Calculated properties

Crystal, Symmetry, Theory, Result
Zn2AuCu2, No. 12, r2SCAN, N(EF) including spin-orbit coupling 0.23 per eV per atom
La5SnSe4, I4/m, r²SCAN+rVV10, N(EF) including spin-orbit coupling 0.47 per eV per atom
OsBiSrO6, No. 163, r2SCAN, N(EF) including spin-orbit coupling 0.37 per eV per atom
CoPt2Zn, Pmmm, r2SCAN, N(EF) including spin-orbit coupling 0.37 per eV per atom; atomization energy per atom with SOC 4.44 eV per atom
CoLa6Te2, No. 189, r²SCAN+rVV10, N(EF) including spin-orbit coupling 0.75 per eV per atom
SnInNi2O6, No. 146, r²SCAN+U, N(EF) including spin-orbit coupling 0.20 per eV per atom
Cu2LaSbAs, No. 129, r2SCAN, N(EF) including spin-orbit coupling 0.20 per eV per atom
SnIn2Pt3Ce3, No. 38, r2SCAN, N(EF) including spin-orbit coupling 1.37 per eV per atom